Computed values

KSmB12 [#225] by r2SCAN meta-GGA → least plasma energy over polarisations 1.88 eV, ratio of the second-greatest to the greatest of the three principal plasma energies 1, share of sunlight that a flat surface absorbs 72 %, transmittance of daylight through a film 10 nm thick 51 %, plasmonic quality −ε1/ε2 at 633 nm 0.00, reflectance at 633 nm 32 %
InZr4S8 [#166] by r2SCAN meta-GGA → least plasma energy over polarisations 0.54 eV, ratio of the second-greatest to the greatest of the three principal plasma energies 1, share of sunlight that a flat surface absorbs 72 %, transmittance of daylight through a film 10 nm thick 58 %, plasmonic quality −ε1/ε2 at 633 nm 0.00, reflectance at 633 nm 26 %